* potassium disilicate (K2Si2O5) (space group Cc), Va_K defect, site 4a at 0.16 0.22 0.6, in the growth that favours it most: r²SCAN with HSE06 band edges (remark: further charges may be stable) formation energy E_f of the defect with charge 0 for a Fermi level at the top of the valence band 1.19 eV, formation energy E_f of the defect with charge -1 for a Fermi level at the top of the valence band 3.20 eV
* arsenic monosulfide (AsS) (space group Pbcn), Va_S defect, site 8d at 0.11 0.39 0.54, in the growth that favours it most: r²SCAN+rVV10 with HSE06 band edges formation energy E_f of the defect with charge 0 for a Fermi level at the top of the valence band 0.52 eV, formation energy E_f of the defect with charge -2 for a Fermi level at the top of the valence band 3.26 eV